Calculated properties

According to PBEsol, Zn3CdO4 (Pm-3m) has a cell volume of 86.00 Å³ and a number of formula units Z of 1.
At the r²SCAN+rVV10 level, BaCuFS (P4/nmm) shows a cell volume (8 atoms) of 149.3 Å³ and a volume per atom of 18.66 Å³.
According to r²SCAN+U, K2NaCrF6 (Fm-3m) has a cell volume (Z = 4) of 559.2 Å³.
At the PBEsol level, Cd2Co6InSc3 (C2/m) shows a cell volume (24 atoms) of 341.1 Å³.
At the LDA level, C2MoTa (P-3m1) shows a cell volume of 42.69 Å³ and a number of atoms in the cell of 4.
At the r²SCAN level, PdPt5 (P4/mmm) shows a cell volume of 91.23 Å³ and a number of atoms in the cell of 6.
According to r²SCAN, Cr2Mn2NiO8 (C2/m) has a cell volume (Z = 2) of 254.0 Å³.
At the SevenNet-l3i5 (machine-learned potential) level, Al4InN2P3 (R3m) shows a cell volume (hexagonal axes, Z = 3) of 521.8 Å³.
At the revPBE+D3(BJ) level, Cd4SeTe3 (P-43m) shows a cell volume of 262.8 Å³, a number of atoms in the cell of 8 and a volume per atom of 32.85 Å³.
At the r²SCAN+rVV10 level, CdLu2Te4 (Fd-3m) shows a cell volume (56 atoms) of 1888 Å³.
According to r²SCAN, Fe3IrP8 (P2/m) has a cell volume of 159.1 Å³ and a number of formula units Z of 1.
At the r²SCAN+rVV10 level, Al2C5SiZr3 (P6_3mc) shows a cell volume of 265.1 Å³, a number of formula units Z of 2 and a volume per atom of 12.05 Å³.
At the MS0 level, CdMgSTe (Pmm2) shows a cell volume of 115.4 Å³ and a number of atoms in the cell of 4.
At the PBEsol level, HfTa3O8 (C2/m) shows a cell volume of 285.2 Å³ and a number of formula units Z of 2.
According to RPBE, Al3As2In2P3 (R3m) has a cell volume (hexagonal axes) of 746.9 Å³ and a number of atoms in the cell of 30.
According to r²SCAN+rVV10, Ag2Cl2Pt2Sb4Sr5 (R-3m) has a cell volume (hexagonal axes) of 1235 Å³ and a number of atoms in the cell of 45.